| compound | space group | method | result |
|---|---|---|---|
| IrPtCuAl | F$\bar{4}$3m, #216 | r2SCAN meta-GGA | DOS at E$_F$ with SOC 0.35 per eV per atom; cohesive energy E$_c$ including the spin-orbit interaction 5.31 eV/atom |
| Y$_3$IrSi$_2$ | Pnma, #62 | r2SCAN meta-GGA | DOS at E$_F$ with SOC 0.51 per eV per atom; cohesive energy E$_c$ including the spin-orbit interaction 5.58 eV/atom |
| Fe$_5$Sn | C2/m, #12 | r2SCAN meta-GGA | DOS at E$_F$ with SOC 0.48 per eV per atom |
| LaRh$_2$GaSn | P4/nmm, #129 | r2SCAN meta-GGA | DOS at E$_F$ with SOC 0.77 per eV per atom |
| Li$_3$Ba$_6$I$_{14}$ | P3, #143 | r²SCAN+rVV10 | DOS at E$_F$ with SOC 0.22 per eV per atom |
| BaHgPuTe3 | P21/m | r²SCAN+rVV10 | DOS at E$_F$ with SOC 0.27 per eV per atom |
| CsTi2OTe2 | P4/mmm | r²SCAN+rVV10 | DOS at E$_F$ with SOC 0.30 per eV per atom |
| Ta$_4$FePt | P4/mcc, #124 | r2SCAN meta-GGA | DOS at E$_F$ with SOC 0.86 per eV per atom; cohesive energy E$_c$ including the spin-orbit interaction 6.89 eV/atom |
| NbAg2Au8 | C2/m | r2SCAN meta-GGA | DOS at E$_F$ with SOC 0.31 per eV per atom |
| HfCoNiGa | F$\bar{4}$3m, #216 | r2SCAN meta-GGA | DOS at E$_F$ with SOC 0.21 per eV per atom |
| SrBi2As2 | R-3m | r²SCAN+rVV10 | DOS at E$_F$ with SOC 0.32 per eV per atom |
| Lu$_2$Ir$_3$Si$_5$ | Ibam, #72 | r2SCAN meta-GGA | DOS at E$_F$ with SOC 0.31 per eV per atom; cohesive energy E$_c$ including the spin-orbit interaction 6.05 eV/atom |
| Sr$_2$Au$_4$Sn$_3$Bi | P$\bar{4}$m2, #115 | r2SCAN meta-GGA | DOS at E$_F$ with SOC 0.38 per eV per atom |
| AgBi3O6 | Cmc21 | r2SCAN meta-GGA | DOS at E$_F$ with SOC 0.17 per eV per atom |
| PtAu3Bi6 | P21/c | r²SCAN+rVV10 | DOS at E$_F$ with SOC 0.46 per eV per atom |
| Ba$_2$PdCuSn$_4$ | Amm2, #38 | r2SCAN meta-GGA | DOS at E$_F$ with SOC 0.42 per eV per atom |